crystal; space group; system; method; formation energy from the elements [eV per atom]
AuAlGa; R-3m; SL with (m, n) = (2, 2); PBEsol; -0.34